CrVO4-type TiPO4 (space group Cmcm) was studied in r2SCAN, where its net magnetic moment equals 0.00 μB per formula unit.
PrBiHf2O7 (space group Cc) was studied in r2SCAN (remark: 4f moments left out), where its total spin moment equals 0.00 μB/formula unit.
rhombohedral GdBiTe3 (space group R3m, no. 160) was studied in r2SCAN, where its magnetic moment per formula unit equals 0.00 μB.
Within r2SCAN, tetragonal AuIn2 (space group I4/mmm, no. 139) is found to have a net moment per formula unit of 0.00 μB.